Simulation summary

orthorhombic barium strontium oxide (Ba3Sr4O7) (Immm), vacant Ba site | the study of a defect in DD-RSH-CAM (with r2SCAN's lattice and size correction) | defect's acceptor level by DD-RSH-CAM, above the valence-band top 1.40 eV | defect's deepest level by DD-RSH-CAM, from the nearer band edge 1.93 eV